Computed values

| compound | functional | absolute Raman efficiency of the dominant peak [×10⁻⁹ per cm per sr] | Raman scattering efficiency integrated over the whole spectrum [×10⁻⁹ per cm per sr] |
|---|---|---|---|
| tetrataenite (FeNi) | r2SCAN | 0 | 0 |